Q: What does r2SCAN meta-GGA give for AlCu₂BSe₄ in I4̄, No. 82?
A: The powder SHG coefficient is 10.1 pm/V, the largest nonlinear optical coefficient d with fundamental and second harmonic polarised in the same direction is 13.8 pm/V and the Miller coefficient is 0.032 pm/V.

Q: What does r2SCAN meta-GGA give for Al₂Ca₂SiO₇ in P2₁, No. 4?
A: The powder SHG coefficient is 0.24 pm/V, the largest nonlinear optical coefficient d with fundamental and second harmonic polarised in the same direction is 0.36 pm/V and the Miller coefficient is 0.040 pm/V.

Task: estimate the r2SCAN meta-GGA result for SnS in Cmc2₁, No. 36.
Answer: powder SHG coefficient 70.2 pm/V, largest nonlinear optical coefficient d with fundamental and second harmonic polarised in the same direction 110 pm/V and Miller coefficient 0.053 pm/V

Q: What does r2SCAN meta-GGA give for SnB₄S₇ in Pmn2₁, No. 31?
A: The powder SHG coefficient is 9.48 pm/V, the largest nonlinear optical coefficient d with fundamental and second harmonic polarised in the same direction is 13.3 pm/V and the Miller coefficient is 0.042 pm/V.

Task: estimate the r2SCAN meta-GGA result for Ag₂BaSiSe₄ in I222, No. 23.
Answer: powder SHG coefficient 7.33 pm/V, largest nonlinear optical coefficient d with fundamental and second harmonic polarised in the same direction 10.0 pm/V and Miller coefficient 0.042 pm/V

Q: What does r2SCAN meta-GGA give for β-MoSi₂ in P6₂22, No. 180?
A: The powder SHG coefficient is 0.00 pm/V and the largest nonlinear optical coefficient d with fundamental and second harmonic polarised in the same direction is 0.00 pm/V.

Task: estimate the r2SCAN+rVV10 result for CdSb₂ in I4₁22, No. 98.
Answer: powder SHG coefficient 0.00 pm/V and largest nonlinear optical coefficient d with fundamental and second harmonic polarised in the same direction 0.00 pm/V

Q: What does r2SCAN meta-GGA give for GaPOS₃ in P1, No. 1?
A: The powder SHG coefficient is 13.8 pm/V, the largest nonlinear optical coefficient d with fundamental and second harmonic polarised in the same direction is 28.9 pm/V and the Miller coefficient is 0.347 pm/V.